Simulation summary

[r2SCAN+rVV10] Rb2NaTl3Cl6 (C2/m): VB1–VB2 splitting = 0.00 eV
[r2SCAN+rVV10] monoclinic Pb2ThCl8 (Cm, #8): VB1–VB2 splitting = 0.29 eV
[r2SCAN+rVV10] C38H12F10N4 (P-1): VB1–VB2 splitting = 0.30 eV
[r2SCAN meta-GGA] La3AsO3 (C2/m): VB1–VB2 splitting = 0.04 eV